First-principles data

formula  functional  remark  static dielectric constant
non-crystalline zirconium lanthanum oxynitride (Zr0.92La0.08O1.627N0.222)  r2SCAN meta-GGA  a learned potential made the glass  25.9
non-crystalline Hf0.59Ta0.41O2.21  r2SCAN meta-GGA  a learned potential made the glass  19.015
amorphous Al70Ba24B6 oxynitride with 49% N  r2SCAN meta-GGA  a learned potential made the glass  11.303
non-crystalline Sn0.46Zn0.22In0.16W0.16O1.86  r2SCAN meta-GGA  a learned potential made the glass  15.532
amorphous Hf31Al28Ta21Si20 oxide  r2SCAN meta-GGA  a learned potential made the glass  10.993
non-crystalline SiNH (atomic ratio Si:N:H = 51:38:11, mass density 2.671 g cm⁻³)  r2SCAN meta-GGA  a learned potential made the glass  10.823
non-crystalline B0.38Si0.37Ca0.25O1.56  r2SCAN meta-GGA  a learned potential made the glass  5.830
amorphous Si53Ca47 oxide  r2SCAN meta-GGA  a learned potential made the glass  8.79
non-crystalline silicon yttrium oxynitride (Si0.72Y0.28O0.674N0.791)  r2SCAN meta-GGA  a learned potential made the glass  11.606
amorphous Hf54La28Mg18 oxide  r2SCAN meta-GGA  a learned potential made the glass  20.032
non-crystalline silicon zirconium oxynitride (Si0.94Zr0.06O1.405N0.396)  r2SCAN meta-GGA  a learned potential made the glass  5.110
non-crystalline Zn0.36Sn0.3Ga0.29In0.05O1.47  r2SCAN meta-GGA  a learned potential made the glass  13.223
amorphous Si71Al29 oxynitride with 31% N  r2SCAN meta-GGA  a learned potential made the glass  7.266
amorphous Ge13Sb5Se82  r2SCAN meta-GGA  a learned potential made the glass  9.492
non-crystalline Al0.74Si0.26O1.63  r2SCAN meta-GGA  a learned potential made the glass  6.946
non-crystalline silicon aluminum yttrium boron oxynitride (Si0.39Al0.28Y0.25B0.08O0.694N0.667)  r2SCAN meta-GGA  a learned potential made the glass  11.313
amorphous Ge31Sb11S58  r2SCAN meta-GGA  a learned potential made the glass  12.794